Q: What does DFT (r2SCAN) give for Ti$_4$N$_3$ in C2/m?
A: The reflectance (450 nm) is 49 %, the reflectance (550 nm) is 53 %, the reflectance (633 nm) is 53 % and the reflectance (650 nm) is 53 %.

Task: estimate the DFT (r2SCAN) result for Hf$_3$ZnAl$_2$ in P4/mmm.
Answer: reflectance (450 nm) 48 %, reflectance (550 nm) 49 %, reflectance (633 nm) 52 % and reflectance (650 nm) 52 %

Task: estimate the DFT (r2SCAN) result for Y$_3$Cu$_2$Sn$_4$ in C2/m.
Answer: reflectance (450 nm) 46 %, reflectance (550 nm) 49 %, reflectance (633 nm) 50 % and reflectance (650 nm) 51 %

Task: estimate the DFT (r2SCAN) result for CaCuSn$_2$ in Cmcm.
Answer: reflectance (450 nm) 50 %, reflectance (550 nm) 52 %, reflectance (633 nm) 51 % and reflectance (650 nm) 52 %

Q: What does r2SCAN+rVV10 give for Y$_5$SiSe$_5$ in C2/m?
A: The reflectance (450 nm) is 24 %, the reflectance (550 nm) is 22 %, the reflectance (633 nm) is 28 % and the reflectance (650 nm) is 28 %.

Task: estimate the DFT (r2SCAN) result for Sc2ZrZn6 in P6/mmm.
Answer: reflectance (450 nm) 42 %, reflectance (550 nm) 45 %, reflectance (633 nm) 53 % and reflectance (650 nm) 54 %

Q: What does DFT (r2SCAN) give for Sc8InS4 in I4/m?
A: The reflectance (450 nm) is 42 %, the reflectance (550 nm) is 44 %, the reflectance (633 nm) is 45 % and the reflectance (650 nm) is 46 %.

Task: estimate the r2SCAN+rVV10 result for Ba$_2$Pt$_3$AuSb$_4$ in P$\bar{4}$m2.
Answer: reflectance (450 nm) 43 %, reflectance (550 nm) 44 %, reflectance (633 nm) 48 % and reflectance (650 nm) 50 %

Task: estimate the DFT (r2SCAN) result for Mg$_4$Pd$_2$PtAg in R$\bar{3}$m.
Answer: reflectance (450 nm) 59 %, reflectance (550 nm) 63 %, reflectance (633 nm) 75 % and reflectance (650 nm) 78 %

Q: What does r2SCAN+rVV10 give for Ir$_2$Te$_2$BrCl in Pmm2?
A: The reflectance (450 nm) is 32 %, the reflectance (550 nm) is 38 %, the reflectance (633 nm) is 42 % and the reflectance (650 nm) is 43 %.

Task: estimate the DFT (r2SCAN) result for SrAu$_2$Si in Cmcm.
Answer: reflectance (450 nm) 44 %, reflectance (550 nm) 42 %, reflectance (633 nm) 47 % and reflectance (650 nm) 48 %

Task: estimate the DFT (r2SCAN) result for ScRuAl$_2$ in P2$_1$/m.
Answer: reflectance (450 nm) 51 %, reflectance (550 nm) 51 %, reflectance (633 nm) 54 % and reflectance (650 nm) 55 %

Task: estimate the DFT (r2SCAN) result for Sr$_3$Mg$_9$Zn$_2$ in Immm.
Answer: reflectance (450 nm) 68 %, reflectance (550 nm) 72 %, reflectance (633 nm) 74 % and reflectance (650 nm) 75 %

Q: What does DFT (r2SCAN) give for HfPdIn$_5$ in P4/mmm?
A: The reflectance (450 nm) is 60 %, the reflectance (550 nm) is 59 %, the reflectance (633 nm) is 60 % and the reflectance (650 nm) is 61 %.

Q: What does DFT (r2SCAN) give for Y5TiP6 in C2/m?
A: The reflectance (450 nm) is 39 %, the reflectance (550 nm) is 39 %, the reflectance (633 nm) is 40 % and the reflectance (650 nm) is 40 %.

Task: estimate the DFT (r2SCAN) result for Mg2Ag7In2 in Imm2.
Answer: reflectance (450 nm) 73 %, reflectance (550 nm) 76 %, reflectance (633 nm) 76 % and reflectance (650 nm) 76 %

Q: What does DFT (r2SCAN) give for K$_2$Tl(CO$_3$)$_2$ in C2/m?
A: The reflectance (450 nm) is 11 %, the reflectance (550 nm) is 8 %, the reflectance (633 nm) is 28 % and the reflectance (650 nm) is 29 %.

Q: What does DFT (r2SCAN) give for CaRh$_3$Si$_7$ in R$\bar{3}$c?
A: The reflectance (450 nm) is 51 %, the reflectance (550 nm) is 44 %, the reflectance (633 nm) is 46 % and the reflectance (650 nm) is 48 %.

Q: What does DFT (r2SCAN) give for Sr6Rh2Pd in P-31m?
A: The reflectance (450 nm) is 42 %, the reflectance (550 nm) is 47 %, the reflectance (633 nm) is 53 % and the reflectance (650 nm) is 54 %.

Task: estimate the DFT (r2SCAN) result for alpha-hafnium metal.
Answer: reflectance (450 nm) 57 %, reflectance (550 nm) 58 %, reflectance (633 nm) 53 % and reflectance (650 nm) 53 %

Task: estimate the DFT (r2SCAN) result for Nb2InB in P63/mmc.
Answer: reflectance (450 nm) 48 %, reflectance (550 nm) 46 %, reflectance (633 nm) 46 % and reflectance (650 nm) 46 %

Q: What does DFT (r2SCAN) give for Ti$_2$NiP$_2$ in P6$_3$/mmc?
A: The reflectance (450 nm) is 50 %, the reflectance (550 nm) is 46 %, the reflectance (633 nm) is 49 % and the reflectance (650 nm) is 51 %.

Q: What does DFT (r2SCAN) give for TaPd5Al4 in P4/mmm?
A: The reflectance (450 nm) is 29 %, the reflectance (550 nm) is 51 %, the reflectance (633 nm) is 65 % and the reflectance (650 nm) is 65 %.

Task: estimate the DFT (r2SCAN) result for Ti$_4$Sn$_2$CO in P$\bar{3}$m1.
Answer: reflectance (450 nm) 48 %, reflectance (550 nm) 50 %, reflectance (633 nm) 52 % and reflectance (650 nm) 54 %